First-principles data

Compound	Space group	Theory	Result
YRh2B2C	I4/mmm	r2SCAN	resistivity times mean free path along worst axis 15.1 ×10⁻¹⁶ Ω m²
Mn2TiS4	Imma	r2SCAN	resistivity times mean free path along worst axis 186 ×10⁻¹⁶ Ω m²; spin polarisation of current 95 %
LaRh	P63/mmc	r2SCAN	resistivity times mean free path along worst axis 29.8 ×10⁻¹⁶ Ω m²
Nb4Zn	Fmmm	r2SCAN	resistivity times mean free path along worst axis 13.2 ×10⁻¹⁶ Ω m²
Ba3RhCu	P21/m	r2SCAN	resistivity times mean free path along worst axis 92.8 ×10⁻¹⁶ Ω m²
Y3Hf3CoTe2	P-62m	r2SCAN	resistivity times mean free path along worst axis 57.4 ×10⁻¹⁶ Ω m²
Sr3Pd3Al	C2/m	r2SCAN	resistivity times mean free path along worst axis 37.5 ×10⁻¹⁶ Ω m²
Y3Pt2Zn9	Immm	r2SCAN	resistivity times mean free path along worst axis 34.2 ×10⁻¹⁶ Ω m²
LaRu2GeAs	I4mm	r2SCAN	resistivity times mean free path along worst axis 25.7 ×10⁻¹⁶ Ω m²
Ti3Rh4Zn	R-3m	r2SCAN	resistivity times mean free path along worst axis 11.3 ×10⁻¹⁶ Ω m²
KMnTc2O8	P-3m1	r2SCAN	resistivity times mean free path along worst axis 312 ×10⁻¹⁶ Ω m²; spin polarisation of current -100 %
ScZnSi	Pnma	r2SCAN	resistivity times mean free path along worst axis 22.4 ×10⁻¹⁶ Ω m²
Hf2TaZn6	P6/mmm	r2SCAN	resistivity times mean free path along worst axis 18.9 ×10⁻¹⁶ Ω m²
YScBiTe	R3m	r²SCAN+rVV10	resistivity times mean free path along worst axis 68.9 ×10⁻¹⁶ Ω m²; spin polarisation of current -12 %
TiFeP	P-62m	r2SCAN	resistivity times mean free path along worst axis 55.8 ×10⁻¹⁶ Ω m²
YCo4B4	P42/nmc	r2SCAN	resistivity times mean free path along worst axis 48.3 ×10⁻¹⁶ Ω m²
Ti6NS2	C2/m	r2SCAN	resistivity times mean free path along worst axis 23.9 ×10⁻¹⁶ Ω m²
ZrNiGe	P21/m	r2SCAN	resistivity times mean free path along worst axis 87.3 ×10⁻¹⁶ Ω m²
SrLaPt2Ga2	P-3m1	r2SCAN	resistivity times mean free path along worst axis 19.1 ×10⁻¹⁶ Ω m²
CaEu2Ag3Pb3	P-6m2	r2SCAN	resistivity times mean free path along worst axis 61.4 ×10⁻¹⁶ Ω m²
TiTe3 (titanium tritelluride)	P21/m	r²SCAN+rVV10	resistivity times mean free path along worst axis 299 ×10⁻¹⁶ Ω m²
WNi2Rh	I-4m2	r2SCAN	resistivity times mean free path along worst axis 10.1 ×10⁻¹⁶ Ω m²
Sc3PdAl3Ge2	P-62m	r2SCAN	resistivity times mean free path along worst axis 29.9 ×10⁻¹⁶ Ω m²
Mg3RhCu	Cmcm	r2SCAN	resistivity times mean free path along worst axis 19.5 ×10⁻¹⁶ Ω m²